Simulation summary

Q: What does HSE06 give for a neutral sulfur antisite on the germanium site in Ge2 P1 S3 Sc6 in C2/m, No. 12 (36-atom supercell, elemental reference states) (remark: doubtful: it includes the strain energy of another functional's geometry)?
A: The formation energy is -2.34 eV.

Task: estimate the r²SCAN+U result for a neutral missing oxygen atom in Fe4 O11 Sr4 in Cmmm, No. 65 (O-rich growth conditions, 2c site at fractional coordinates (0.5, 0, 0.5)).
Answer: formation energy 1.84 eV

Task: estimate the r²SCAN+D3(BJ) result for a neutral Ga-on-Sb antisite (site 3 of 4) in Ga3Al3As2Sb4 in Pm (24-atom cell, from the pure elements) (remark: doubtful: it includes the strain energy of another functional's geometry).
Answer: formation energy 1.89 eV

Task: estimate the PET-OMAD-S (machine-learned potential) result for a neutral missing silicon atom (4-fold site) in Ca2 Ga1 Pt4 Si3 in P-4m2, No. 115 (40-atom supercell, elemental reference states).
Answer: formation energy 1.74 eV

Q: What does r²SCAN give for a neutral missing oxygen atom in β-barium metaphosphate (4a position, fractional coordinates 0.13, 0.64, 0.12, oxygen-rich environment)?
A: The formation energy is 4.03 eV.